First-principles data

compound	space group	theory	CIE L*	a* (CIELAB colour)	b*	C*
Ti2Rh2Cu2InAl	P-4m2	DFT (r2SCAN)	75	3	3	5
monoclinic Ni₄ZnSb	C2/m	DFT (r2SCAN)	76	2	11	11